the zirconium titanium molybdenum silicide ZrTiMo2Si4 (Pm, #6) was studied in DFT (PBEsol), where its frequency of the lowest Γ-point optical mode (negative values denote imaginary frequencies) equals 145.2 cm⁻¹.
TlBaI3 (R-3) was studied in r2SCAN+rVV10, where its normalized first moment of the occupied I 5p projected density of states about the VBM equals -1.30 eV.
Within rMS-RPBEl, intermetallic Rh3Pt (I4/mmm, #139) is found to have a calculated E_gap of 0.00 eV.
Within r2SCAN+rVV10, bixbyite lutetium oxide (110) with a silica(100) [I-42d] overlayer is found to have a shortest interatomic distance across the interface of 1.62 Å.
Within MACE-MPA-0 (machine-learned potential), the tantalum niobium oxide TaNbO5 (P4/nmm, #129) is found to have a C44 of 35.91 GPa, a polycrystalline Poisson's ratio ν (Hill average) of 0.321, a longitudinal sound velocity vl (polycrystalline) of 5.043 km s⁻¹, a polycrystalline transverse sound velocity of 2.588 km s⁻¹ and a ΘD (elastic) of 352.5 K.
Within HSE06 hybrid DFT, Cd6S2Se3Te (Cm, #8) ((001) plane strained biaxially by +1.6%) is found to have a calculated minimum direct band gap of 1.272 eV, a strain energy Es of 2.839 meV per atom and a mean in-plane stress σ∥ (positive = tensile) of 0.984 GPa.
Within r2SCAN+U, F6Mn3S2Si (C2, #5) is found to have a specific heat cv at 298 K of 0.658 kJ/(kg K).
Within r2SCAN meta-GGA, O6Sb2Zn (P-31m, #162) is found to have an average QTAIM charge of Zn of 1.46 e, an average QTAIM charge of Sb of 3.05 e and an average QTAIM charge of O of -1.26 e.
the bismuth aluminum telluride BiAl3Te3 (C2221, #20) (light: 520, lifetime: 1, gap: HSE06, bands: semilocal) was studied in AMSET (on r2SCAN's bands), where its μn in the cell equals 191.2 cm²/Vs and its hole drift mobility in the PV cell equals 105.1 cm²/Vs.
Within r2SCAN+rVV10, the cesium potassium gold antimonide Cs3K2AuSb2 (R-3m, #166) is found to have an average Bader volume of Cs of 39.7 Å3, an average Bader volume of K of 24.4 Å3, an average Bader volume of Au of 34.5 Å3 and an average Bader volume of Sb of 58.9 Å3.
SrFe2Al9 (P6/mmm) was studied in r2SCAN meta-GGA (remark: metallic, and in good metals electrons carry most of the heat), where its bulk modulus divided by modulus of rigidity equals 1.57, its longitudinal speed of sound equals 6.59 km s⁻¹, its transverse sound velocity equals 3.87 km s⁻¹, its average acoustic velocity equals 4.29 km s⁻¹, its ΘD equals 490 K and its κL,min equals 1.2 W m-1 K-1.
the lithium oxide Li4O3 (R3m, #160) was studied in r2SCAN meta-GGA, where its enthalpy of formation equals -1.70 eV per atom.
the scandium iridium silicide Sc3IrSi3 (C2/m, #12) was studied in HSE06 hybrid DFT, where its calculated E_gap equals 0.00 eV.
intermetallic Ti3VIr2 (P-3m1, #164) was studied in r2SCAN meta-GGA, where its μ_V equals 1.26 μ_B and its μ_Ir equals 0.04 μ_B.
Within r2SCAN meta-GGA, ordered Mg0.2Zn0.8S (R3m, #160) is found to have a frequency of the lowest Γ-point optical mode (negative values denote imaginary frequencies) of 45.06 cm⁻¹.
Within r2SCAN meta-GGA, Cl2O2U (Pnma, #62) (at T = 300 K) is found to have an isochoric heat capacity Cv of 1.64 MJ/(m³ K).